Calculated properties

Q: What does SevenNet-l3i5 (machine-learned potential) give for BaCu2BP in I4mm?
A: The lowest optical phonon at the zone centre (negative if imaginary) is 52.97 cm⁻¹.

Q: What does r²SCAN with HSE06 band edges give for Zn on W's site in Sr2ZnWO6 in P21/c (remark: further charges may be stable; The perfect crystal gains by a distortion that a defect or a carrier set off in another calculation, so it is probably unstable at 0 K, and these numbers are for the undistorted form)?
A: The transition level above valence band (-2/-3) is 2.35 eV, the transition level below conduction band (-2/-3) is 2.23 eV, the transition level above valence band (-3/-4) is 2.61 eV and the transition level below conduction band (-3/-4) is 1.98 eV.

Task: estimate the r²SCAN+rVV10 result for BaPdBiSb in Cmcm.
Answer: width of hyperbolic range 0.00 eV and mean interband ε2 from 800 to 2500 nm 26

Task: estimate the r2SCAN meta-GGA result for Y3PtCu3 in Imm2.
Answer: states at Fermi level with spin-orbit coupling 0.74 per eV per atom and cohesive energy with spin-orbit coupling 4.65 eV/atom